Calculated properties

- Zn4CoO5 (zinc cobalt oxide) (P3m1, trigonal): r2SCAN+U and PBEsol+U maximum TSM electromechanical coupling k² 12.7 %, highest transverse thin-film piezoelectric coefficient e31,f 1.22 C/m², maximum energy harvesting figure of merit 15.2 GPa
- Sr(N3)F (P2_1/m, monoclinic): HSE06 hybrid DFT calculated Eg (direct) 5.98 eV, calculated electronic band gap Eg with SOC included 5.70 eV
- Ta2WS6 (tantalum tungsten sulfide) (C2/m, monoclinic): r2SCAN+rVV10 stiffness coefficient c11 61.3 GPa, stiffness coefficient c12 18.3 GPa, stiffness coefficient c13 54.8 GPa, stiffness coefficient c22 162 GPa, stiffness coefficient c23 19.6 GPa, stiffness coefficient c33 87.9 GPa
- Hf2CoNi3Si4 (hafnium cobalt nickel silicide) (P-4m2, tetragonal): PBEsol+DMFT highest long-lived on-site d-electron moment in the paramagnetic (PM) phase 0.300 Bohr magnetons, maximum instantaneous local moment of a d shell 1.365 Bohr magnetons